DFT results

compound  symmetry  system  theory  remark  surface energy γ [J/m^2]
CuNbF6  P4_2/mcm, #132  (103) surface plane  r2SCAN+rVV10  perhaps lowered by a distortion  0.3